Simulation summary

Calculations on C4HfTi3 [#221] with r²SCAN yield an elastic stiffness constant C11 of 519 GPa, an elastic stiffness constant C12 of 121 GPa and an elastic stiffness constant C44 of 183 GPa.

With r²SCAN, we obtain for Si2TiZr [#11] an interband part of Im ε(ω) at a photon energy of 0.5 eV of 67, an interband part of Im ε(ω) at a photon energy of 0.75 eV of 47, an interband part of Im ε(ω) at a photon energy of 1 eV of 40, an interband part of Im ε(ω) at a photon energy of 1.25 eV of 30, an interband part of Im ε(ω) at a photon energy of 1.5 eV of 25 and an interband part of Im ε(ω) at a photon energy of 2 eV of 18.

Calculations on Hf3Co2Rh [P4/mmm] with r²SCAN yield a worst-axis resistivity scaling figure of merit ρ_0 × λ of 26.0 ×10⁻¹⁶ Ω m² and a degree of transport spin polarisation of 26 %.

Calculations on Br6CeLiRb [#163] with r2SCAN+rVV10 yield a Li quadrupolar coupling magnitude of 0.0094 MHz, a highest ν_NQR(Li) of 0.0047 MHz, a Ce-site V_zz of -0.71 ×10²¹ V/m², an EFG asymmetry parameter η at the Ce site of 0.00, a Br-site V_zz of 7.81 ×10²¹ V/m² and an EFG asymmetry parameter η at the Br site of 0.52.

With r2SCAN+U, we obtain for Cr2F6In [#5] (at 300 K) a Λ_median of heat-carrying phonons of 2.5 nm, a median speed of heat-carrying phonons of 1.5 km s⁻¹ and a median lifetime of heat-carrying phonons of 2.1 ps.

Calculations on NSr [#12] (at 300 K) with r²SCAN yield a median speed of heat-carrying phonons of 2.5 km s⁻¹.

Calculations on B10Cs2K2O17 [#15] with HSE yield a calculated smallest direct band-gap energy E_g,dir of 6.38 eV and a calculated E_g^SOC of 6.35 eV.

With r²SCAN, we obtain for NaO12P3Sn2 [#148] a number of electrons in occupied 2p states per O atom of 5.1 and a VBM-referenced center of mass of the occupied O 2p partial DOS of -2.56 eV.

With r2SCAN+rVV10, we obtain for the (001) surface of La4GeAsSe2 [P2/m] (ending in half a plane of AsSe over 2 La) a scalar surface stress ½ Tr f (positive if tensile) of -0.3 N/m.

With HSE06 + spin-orbit coupling, we obtain for holes in the valence band of AsBaFZn [#129] a largest ratio of power factor to scattering time at 300 K with a thermopower of at least 100 μV/K in magnitude of 6.5 ×10¹⁰ W/(m K² s).

With r2SCAN with HSE06 band edges, we obtain for Sb on Sn's site in MgSn2O5 [Cmcm] (in the growth that favours it most) (remark: further charges may be stable) a defect formation energy at the valence band maximum (q = +1) of -2.81 eV and a defect formation energy at the valence band maximum (q = -1) of 4.77 eV.

Calculations on RbMnBi [P4/nmm] with r2SCAN+rVV10 yield an elastic stiffness constant C11 of 53.5 GPa, an elastic stiffness constant C12 of 5.7 GPa, an elastic stiffness constant C13 of 14.4 GPa, an elastic stiffness constant C33 of 32.4 GPa, an elastic stiffness constant C44 of 7.9 GPa and an elastic stiffness constant C66 of 21.0 GPa.

Calculations on a native Ga interstitial in Ga2P4Sr3 [#15] with HSE (remark: further charges may be stable) yield a trap level E_t − E_v (3+/+) of 0.58 eV and a trap depth E_c − E_t (3+/+) of 1.19 eV.

With GGA-PBEsol, we obtain for HgMg2S4Zn [#8] (-3% biaxial strain in the (010) plane) a median energy of optical transitions of 5.881 eV, an elastic strain energy of 12.38 meV per atom and an average in-plane stress (tensile positive) of -2.807 GPa.

Calculations on a-Al2O3 covered by La with r²SCAN (remark: a learned potential made the glass) yield a vacuum work function of the electrode cleaved from the insulator of 2.750 eV.

With HSE, we obtain for Br5Cs2SU [#107] a maximum absolute local magnetic moment on U (atomic-sphere integration) of 1.12 μB and a maximum absolute local magnetic moment on S (atomic-sphere integration) of 0.11 μB.